Computed values

With SG4, we obtain for CuInNiSn2 (P3m1, no. 156) a cell volume V (5 atoms) of 94.44 Å³ and a volume per atom of 18.89 Å³. With DFT-PBEsol, we obtain for B2Al5As4P3 (R3m, no. 160) a cell volume V (hexagonal axes) of 808.0 Å³, a number of formula units Z of 3 and a volume per atom of 19.24 Å³. With DFT-r2SCAN, we obtain for RbInO (Cmcm, no. 63) a cell volume V of 265.9 Å³ and a number of atoms in the cell of 12. Calculations on MgZn4O5 (C2/m) with PET-OMAD-S (machine-learned potential) yield a cell volume V of 192.9 Å³ and a number of atoms in the cell of 20. Calculations on TaNbN2 (P-6, no. 174) with DFT-PBE yield a cell volume V of 131.3 Å³, a number of atoms in the cell of 12 and a volume per atom of 10.94 Å³. Calculations on Nb4Pt (R-3m, no. 166) with DFT (LDA) yield a cell volume V (hexagonal axes) of 249.8 Å³ and a number of atoms in the cell of 15. Calculations on KCdCO3H (P-6m2, no. 187) with DFT-PBEsol yield a cell volume V (Z = 1) of 92.78 Å³. Calculations on Rb2Th(AsO4)2 (P21/c, no. 14) with r²SCAN+rVV10 yield a cell volume V of 815.4 Å³ and a number of atoms in the cell of 52. With DFT-r2SCAN, we obtain for CoPdAl2 (P4/mmm, no. 123) a cell volume V of 52.08 Å³ and a number of atoms in the cell of 4. With vdW-DF3-opt2, we obtain for ScTeCl (Cmcm, no. 63) a cell volume V of 325.9 Å³ and a number of atoms in the cell of 12. With DFT-r2SCAN, we obtain for Bi2ZnO5 (Pbca, no. 61) a cell volume V of 892.2 Å³ and a number of atoms in the cell of 64. Calculations on V2GeC (P63/mmc) with DFT-PBE yield a cell volume V (8 atoms) of 95.44 Å³. Calculations on fcc La (Fm-3m, no. 225) with DFT (LDA) yield a cell volume V (4 atoms) of 127.3 Å³. With r²SCAN+rVV10, we obtain for LaBN2 (R-3c, no. 167) a cell volume V (hexagonal axes) of 929.5 Å³ and a number of atoms in the cell of 72. Calculations on K2ZrGeS5 (Cmc21, no. 36) with r²SCAN+rVV10 yield a cell volume V (36 atoms) of 913.7 Å³. With DFT-r2SCAN, we obtain for CuSnSiP3 (Cm, no. 8) a cell volume V of 480.6 Å³, a number of formula units Z of 4 and a volume per atom of 20.02 Å³.